Simulation summary

Task: estimate the r2SCAN meta-GGA result for Mg3V2Se8 [R-3m, rhombohedral].
Answer: unit cell volume (hexagonal axes) 988.6 Å³, number of atoms in the cell 39 and volume per atom 25.35 Å³

Task: estimate the EAM (force field) result for Pt5Ni4Co [P4/mmm, tetragonal].
Answer: unit cell volume (Z = 1) 126.6 Å³

Q: What does rSCAN give for Ti2SnO6 [C2, monoclinic]?
A: The unit cell volume is 318.3 Å³, the number of atoms in the cell is 18 and the volume per atom is 17.68 Å³.

Q: What does GGA-PBE give for CaCu2Si2 [I4/mmm, tetragonal]?
A: The unit cell volume is 165.3 Å³ and the number of formula units Z is 2.